Simulation summary

Within PBEsol, Li$_{2}$Br$_{3}$ (#167) is found to have a volume of the conventional unit cell (hexagonal axes, 30 atoms) of 666.4 Å³ and a volume per atom of 22.21 Å³.